Computed values

Q: What does r2SCAN+U give for the zinc molybdenum fluoride ZnMoF₅ [I-4, tetragonal]?
A: The volume of the conventional unit cell is 198.5 Å³, the number of formula units Z is 2 and the volume per atom is 14.18 Å³.

Task: estimate the r2SCAN+rVV10 result for Hf3Si4C3Ge4 [R3m].
Answer: conventional cell volume (hexagonal axes) 703.1 Å³, number of atoms in the cell 42 and volume per atom 16.74 Å³

Q: What does GGA-PBEsol give for Li₂CP₂ [I4/mmm, tetragonal]?
A: The cell volume is 235.2 Å³, the number of atoms in the cell is 10 and the volume per atom is 23.52 Å³.

Task: estimate the r²SCAN result for ReBaSbO₇ [R-3, rhombohedral].
Answer: cell volume (hexagonal axes) 934.8 Å³ and number of atoms in the cell 60

Task: estimate the HSE result for the samarium scandium selenide SmScSe₃ [Cmcm, orthorhombic].
Answer: unit-cell volume (Z = 4) 481.8 Å³ and volume per atom 24.09 Å³

Q: What does r²SCAN give for the nickel zinc silicide Ni₂ZnSi [P4/mmm, tetragonal]?
A: The volume of the unit cell (4 atoms) is 45.04 Å³ and the volume per atom is 11.26 Å³.

Task: estimate the PET-OMat-S (machine-learned potential) result for intermetallic HfZr [R-3m, rhombohedral].
Answer: unit cell volume (hexagonal axes, 6 atoms) 136.8 Å³ and volume per atom 22.80 Å³

Task: estimate the r2SCAN0 result for alpha-zirconium [P6₃/mmc, hexagonal].
Answer: cell volume 47.36 Å³, number of atoms in the cell 2 and volume per atom 23.68 Å³

Task: estimate the SevenNet-0 (machine-learned potential) result for intermetallic ZrVMnOs [F-43m, cubic].
Answer: unit cell volume (Z = 4) 245.4 Å³ and volume per atom 15.33 Å³

Task: estimate the LDA result for YNaRbCsCl₆ [F-43m, cubic].
Answer: unit cell volume 1112 Å³, number of atoms in the cell 40 and volume per atom 27.80 Å³

Q: What does rev-vdW-DF2 give for Pt₃SeS₅ [P3m1, trigonal]?
A: The volume of the unit cell is 167.0 Å³ and the number of atoms in the cell is 9.

Task: estimate the GGA-PBE result for Mo₆Sb₁₁Te₃ [Imm2, orthorhombic].
Answer: unit cell volume 902.0 Å³ and number of atoms in the cell 40

Task: estimate the PET-OMat-S (machine-learned potential) result for GaCa₂BaO₄F [I4/mcm, tetragonal].
Answer: unit cell volume (36 atoms) 510.4 Å³

Task: estimate the PBE+D3 result for the magnesium zinc telluride MgZnTe₂ [P3m1, trigonal].
Answer: unit cell volume (12 atoms) 367.5 Å³ and volume per atom 30.63 Å³

Q: What does PET-OMAD-S (machine-learned potential) give for Sn₃SeTe₂ [I4/mmm, tetragonal]?
A: The unit-cell volume is 353.6 Å³ and the number of formula units Z is 2.

Q: What does r2SCAN+U give for MgMn(CO3)2 [R32]?
A: The volume of the conventional unit cell (hexagonal axes) is 588.0 Å³ and the number of atoms in the cell is 60.

Task: estimate the GGA-PBEsol result for CdInGaSe2Te2 [C2].
Answer: cell volume V (14 atoms) 422.4 Å³

Task: estimate the r2SCAN+rVV10 result for PrAsO3 [P21/m].
Answer: unit cell volume 136.4 Å³ and number of atoms in the cell 10

Q: What does r²SCAN give for Ga₂Ag₂Mg₂Se₃S₃ [P1, triclinic]?
A: The volume of the unit cell is 283.4 Å³, the number of formula units Z is 1 and the volume per atom is 23.62 Å³.

Task: estimate the SevenNet-l3i5 (machine-learned potential) result for intermetallic Ag₅Sn [Cmmm, orthorhombic].
Answer: volume of the conventional unit cell 228.5 Å³ and number of atoms in the cell 12

Task: estimate the r2SCAN+rVV10 result for the uranium tin fluoride USn₂F₈ [C2/m, monoclinic].
Answer: unit cell volume (22 atoms) 315.5 Å³

Task: estimate the r²SCAN result for the copper zirconium molybdenum nitride CuZr₂MoN₄ [P1, triclinic].
Answer: volume of the unit cell 793.0 Å³ and number of formula units Z 8

Q: What does r²SCAN give for cubic SrTiO3 [Pm-3m]?
A: The unit-cell volume (Z = 1) is 59.94 Å³ and the volume per atom is 11.99 Å³.

Q: What does r2SCAN+rVV10 give for ZrI2 [P63/mmc]?
A: The volume of the unit cell is 186.5 Å³, the number of formula units Z is 2 and the volume per atom is 31.08 Å³.

Q: What does GGA-PBEsol give for the rubidium gold sulfide RbAuS₂ [P4/mbm, tetragonal]?
A: The conventional cell volume is 208.3 Å³, the number of formula units Z is 2 and the volume per atom is 26.03 Å³.

Task: estimate the r²SCAN result for intermetallic Au₄Li₂Pd [Immm, orthorhombic].
Answer: volume of the conventional unit cell (14 atoms) 223.4 Å³ and volume per atom 15.96 Å³

Q: What does r²SCAN give for the copper selenide Cu₇Se₄ [Pnma, orthorhombic]?
A: The conventional cell volume is 759.0 Å³ and the number of atoms in the cell is 44.

Q: What does GGA-PBEsol give for Ge₂SnS₄ [C2/m, monoclinic]?
A: The unit cell volume is 304.6 Å³ and the number of formula units Z is 2.

Task: estimate the r²SCAN result for intermetallic Zr₂Ru₃Ga₉ [Cmcm, orthorhombic].
Answer: unit cell volume (Z = 4) 879.8 Å³

Q: What does r²SCAN give for the magnesium zinc selenide Mg₄ZnSe₅ [I-4m2, tetragonal]?
A: The unit cell volume is 511.0 Å³ and the number of formula units Z is 2.

Task: estimate the SevenNet-0 (machine-learned potential) result for Ga2NAs [P3m1].
Answer: unit cell volume 72.34 Å³ and number of atoms in the cell 4

Q: What does GFN1-xTB (tight binding) give for zinc-blende germanium carbide [F-43m, cubic]?
A: The cell volume V is 99.35 Å³ and the number of formula units Z is 4.